| formula | space group | system | functional | remark | result |
|---|---|---|---|---|---|
| BaTb$_2$ZnO$_5$ | Pnma, no. 62 | 300 K | r2SCAN | - | cutoff frequency for 50% of the phonon heat transport 50 cm-1; cutoff frequency for 90% of the phonon heat transport 151 cm-1 |
| Ba$_3$Ir(CN)$_3$ | P6$_3$/m, no. 176 | oxygen atom occupying a nitrogen lattice site | r2SCAN with HSE06 band edges | further charges may be stable | (-1/+1) level relative to the valence band maximum 0.86 eV |
| Sr$_3$Au$_3$Zn$_8$ | C2/m, no. 12 | - | r2SCAN | - | average Bader volume of Sr 18.2 Å^3; average Bader volume of Au 27.9 Å^3; average Bader volume of Zn 18.0 Å^3 |
| YScNi$_2$B$_2$C$_2$ | P4mm, no. 99 | - | r2SCAN | - | G 91.4 GPa; Young's modulus 234 GPa; Poisson coefficient 0.28; density 5.42 g/cm3; bulk modulus 176 GPa; universal anisotropy index A^U 0.40 |